monoclinic HfCl₄ [P2/c] | r²SCAN+rVV10 | 50 K vibrational entropy 30.5 J/(mol K) | 100 K vibrational entropy 73.0 J/(mol K) | 200 K vibrational entropy 138.0 J/(mol K) | 298 K vibrational entropy 182.0 J/(mol K) | 600 K vibrational entropy 266.0 J/(mol K) | 1000 K vibrational entropy 328.5 J/(mol K); vs observed: standard entropy 190.8 J/(mol K) (single crystal, 298 K)